First-principles data

## Ba2Pt6ZnP (No. 166)
r²SCAN results
E above hull: 41 meV per atom
energy of cohesion: 5.10 eV per atom
DOS at the Fermi level: 0.52 per eV per atom
Sommerfeld constant without mass enhancement: 12.1 mJ/(mol K²)
volumetric mass density: 12.12 g/cm3
energy of formation including the spin-orbit interaction: -0.761 eV per atom

## Li2GeO3 (No. 36)
r²SCAN results
vibrational entropy at 50 K: 3.6 J/(mol K)
vibrational entropy at 100 K: 17.4 J/(mol K)
vibrational entropy at 200 K: 55.8 J/(mol K)
vibrational entropy at 298 K: 93.0 J/(mol K)
vibrational entropy at 600 K: 178.2 J/(mol K)
vibrational entropy at 1000 K: 250.2 J/(mol K)

## MoSnPt3Se10 (No. 156)
PBEsol+DMFT results
linear specific heat coefficient γ: 5.58 mJ/(mol K²)

## LuGeSe3 (No. 148)
r²SCAN+rVV10, harmonic, at constant volume results
harmonic heat capacity CV at 298 K (r2SCAN): 118.5 J/(mol K)

## Li6CeU2N6 (P-3)
r²SCAN results
E above hull: 2 meV per atom
energy of cohesion: 4.68 eV per atom
DOS at the Fermi level: 0.34 per eV per atom
Sommerfeld constant without mass enhancement: 12.2 mJ/(mol K²)
volumetric mass density: 6.83 g/cm3
energy of formation including the spin-orbit interaction: -1.161 eV per atom

## amorphous B55C28N17 at 2.530 g/cm³
r²SCAN+rVV10 results
remark: a learned potential made the glass
phonon entropy Sph (T = 300 K): 0.758 k_B per atom
ZPVE: 140 meV per atom

## VCoRuSi (No. 129), double counting: fixed, bands: pbesol, kelvin: 600
PBEsol+DMFT at 600 K with a fixed double counting results
relative DMFT spectral weight of the magnetic ions at the poorer gap edge (taken as 0 for no gap or a gap set by a wide band): 0.00 %
electronic heat capacity coefficient by DMFT: 24 mJ/(mol K²)

## Ta3VW2 (No. 123)
r²SCAN results
E above hull: 52 meV per atom
energy of cohesion: 7.48 eV per atom
DOS at the Fermi level: 0.92 per eV per atom
Sommerfeld constant without mass enhancement: 12.96 mJ/(mol K²)
volumetric mass density: 15.96 g/cm3
energy of formation including the spin-orbit interaction: -0.067 eV per atom

## Mo2RuNi (P4/mmm)
PET-OMAD-S (machine-learned potential) results
lowest zone-centre optic mode frequency (negative when imaginary): 151.6 cm^-1
average linear CTE at 300 K: 6.993 ppm/°C
heat-capacity-weighted average of the mode Grüneisen parameters at 300 K: 1.855
heat capacity at 300 K under constant pressure: 94.72 J/(mol K)
S at 298.15 K: 120.80 J/(mol K)

## CoPt8 (I4/mmm)
r²SCAN results
E above hull: 0.0 meV per atom
energy of cohesion: 5.65 eV per atom
DOS at the Fermi level: 1.05 per eV per atom
Sommerfeld constant without mass enhancement: 22.32 mJ/(mol K²)
volumetric mass density: 20 g/cm3
energy of formation including the spin-orbit interaction: -0.072 eV per atom

## SrCaIn4O8 (R3m)
r²SCAN results
vibrational entropy at 50 K: 25 J/(mol K)
vibrational entropy at 100 K: 84 J/(mol K)
vibrational entropy at 200 K: 209 J/(mol K)
vibrational entropy at 298 K: 314 J/(mol K)
vibrational entropy at 600 K: 532 J/(mol K)
vibrational entropy at 1000 K: 704 J/(mol K)

## a-(La2O3)0.258(SiO2)0.503(ZrO2)0.239
r²SCAN+rVV10 results
remark: a learned potential made the glass
phonon entropy Sph (T = 300 K): 2.37 k_B per atom
ZPVE: 76.4 meV per atom

## Pd2Co2Ni2Si3 (No. 38)
PBEsol+DMFT results
linear specific heat coefficient γ: 18.099 mJ/(mol K²)

## Ir2CoNi (No. 119)
PBEsol+DMFT results
linear specific heat coefficient γ: 14.436 mJ/(mol K²)

## WMo (No. 227)
r²SCAN results
vibrational entropy at 50 K: 3.2 J/(mol K)
vibrational entropy at 100 K: 16.4 J/(mol K)
vibrational entropy at 200 K: 42.0 J/(mol K)
vibrational entropy at 298 K: 60.0 J/(mol K)
vibrational entropy at 600 K: 93.6 J/(mol K)
vibrational entropy at 1000 K: 118.8 J/(mol K)

## CuRu2O6 (P42/mnm)
r²SCAN results
heat capacity at constant volume (50 K): 15.3 J/(mol K)
heat capacity at constant volume (100 K): 59.4 J/(mol K)
heat capacity at constant volume (200 K): 130.5 J/(mol K)
heat capacity at constant volume (298 K): 169.2 J/(mol K)
heat capacity at constant volume (600 K): 207.9 J/(mol K)
heat capacity at constant volume (1000 K): 217.8 J/(mol K)

## Ag9In4 with Zn on 4 of 36 Ag sites and Sb on 3 of 16 In sites
r²SCAN results
remark: it fails the test of stability
volume change on formation from the elements: -5.59 %
energy of formation ΔEf: -0.0112 eV/atom
signed distance to the convex hull of competing phases (negative if stable): 0.057 eV/atom

## IrRh3 (Pm-3m)
PBEsol+DMFT results
linear specific heat coefficient γ: 13.760 mJ/(mol K²)

## InS (No. 12)
r²SCAN+rVV10 results
heat capacity at constant volume (50 K): 16.4 J/(mol K)
heat capacity at constant volume (100 K): 30.2 J/(mol K)
heat capacity at constant volume (200 K): 42.6 J/(mol K)
heat capacity at constant volume (298 K): 46.4 J/(mol K)
heat capacity at constant volume (600 K): 49.0 J/(mol K)
heat capacity at constant volume (1000 K): 49.6 J/(mol K)
expt.: InS (Pnnm): heat capacity = 49.5 J/(mol K)

## BaErAgS3 (No. 12)
r²SCAN results
vibrational entropy at 50 K: 39.0 J/(mol K)
vibrational entropy at 100 K: 93.6 J/(mol K)
vibrational entropy at 200 K: 176.4 J/(mol K)
vibrational entropy at 298 K: 231.0 J/(mol K)
vibrational entropy at 600 K: 333.0 J/(mol K)
vibrational entropy at 1000 K: 408.6 J/(mol K)

## MgIr4Ge6 (No. 121)
r²SCAN results
E above hull: 0.0 meV per atom
energy of cohesion: 5.23 eV per atom
DOS at the Fermi level: 0.13 per eV per atom
Sommerfeld constant without mass enhancement: 3.3 mJ/(mol K²)
volumetric mass density: 10.7 g/cm3
energy of formation including the spin-orbit interaction: -0.355 eV per atom

## NbVSe4 (No. 194), double counting: fixed, bands: pbesol, kelvin: 600
PBEsol+DMFT at 600 K with a fixed double counting results
relative DMFT spectral weight of the magnetic ions at the poorer gap edge (taken as 0 for no gap or a gap set by a wide band): 0.00 %
electronic heat capacity coefficient by DMFT: 24.6 mJ/(mol K²)

## Sc3GaN (Pm-3m)
PBEsol results
lowest zone-centre optic mode frequency (negative when imaginary): 150.7 cm^-1
average linear CTE at 300 K: 8.031 ppm/°C
heat-capacity-weighted average of the mode Grüneisen parameters at 300 K: 1.310
heat capacity at 300 K under constant pressure: 109.65 J/(mol K)
S at 298.15 K: 124.75 J/(mol K)

## a-(Ta2O5)0.471(BaO)0.529
r²SCAN+rVV10 results
remark: a learned potential made the glass
phonon entropy Sph (T = 300 K): 2.89 k_B per atom
ZPVE: 64.3 meV per atom